formula  space group  method  remark  result  observed
Ba3Pd2Zn3  Cmcm  DFT (PBEsol)  -  crystallographic density D_x 6.50 g/cm^3; energy relative to competing phases 18 meV per atom; DOS(E_F) 0.55 per eV per atom  -
amorphous Fe₀.₅₆Co₀.₂B₀.₁₆P₀.₀₈  -  r2SCAN meta-GGA  a learned potential made the glass  mass density ρ_m 7.40 g/cm^3  -
tetragonal Ag₂CaAs₂  I4/mmm  r2SCAN meta-GGA  -  crystallographic density D_x 6.37 g/cm^3  -
amorphous Si₀.₇₉Al₀.₁₃P₀.₀₈Ox  -  r2SCAN+rVV10  a learned potential made the glass  dens. 2.331 g/cm^3; Young's modulus 71.625 GPa; average coordination number of the cations 4.005; mean bond length 1.629 Å; energy of formation ΔE_f -2.926 eV atom⁻¹  -
tetragonal AgMoBaP₃  P4/mmm  r2SCAN meta-GGA  -  crystallographic density D_x 5.72 g/cm^3; energy relative to competing phases 220 meV per atom; energy of cohesion 3.97 eV atom⁻¹; DOS(E_F) 0.45 per eV per atom  -
monoclinic WAlO₄  C2/m  r2SCAN+U  -  crystallographic density D_x 7.67 g/cm^3  density = 7.69 g/cm³ (single crystal)
amorphous Zr₀.₇₂N₀.₂₈  -  r2SCAN meta-GGA  a learned potential made the glass  dens. 6.425 g/cm^3; mean coordination number 10.7; mean bond length 2.932 Å; energy of formation ΔE_f -0.873 eV atom⁻¹  -
monoclinic Tb₂C₂Te  C2/c  r2SCAN meta-GGA  -  crystallographic density D_x 7.67 g/cm^3; energy relative to competing phases -41 meV per atom; DOS(E_F) 0.20 per eV per atom  -